Calculated properties

Within r2SCAN, HfFeCo2 (P4/mmm, no. 123) is found to have a volume of the conventional unit cell of 54.60 Å³ and a number of formula units Z of 1.

Within PBEsol, MnCu4Al5 (P4/mmm, no. 123) is found to have a volume of the conventional unit cell (10 atoms) of 127.4 Å³.